In4N2PBi (P3m1)
functional: PBEsol
volume: 21.8 Å³/atom

hafnium titanium iron antimonide (HfTiFe3Sb2) (P1)
functional: r²SCAN
volume: 15.4 Å³/atom

tin tantalum selenide (Sn3TaSe2) (P6_3/mmc)
functional: rev-vdW-DF2
volume: 25.2 Å³/atom

Y-Zn-Ga compound Y3Zn2Ga (P-3m1), +1.6% biaxial strain in the (0001) plane
functional: HSEsol
volume: 22.8 Å³/atom